First-principles data

With r2SCAN+rVV10, we obtain for monoclinic Rb3NpSb2Te6 [C2/m] a field gradient Vzz (Sb) of -2.30 ×10²¹ V/m², a field gradient's asymmetry (Sb) of 0.01, a quadrupole coupling size (Sb) of 30.1 MHz and a highest NQR line (Sb) of 9.04 MHz.

With r2SCAN meta-GGA, we obtain for orthorhombic GaAl2PAs2 [Immm] a lowest optical phonon at the zone centre (negative if imaginary) of 75.43 cm⁻¹.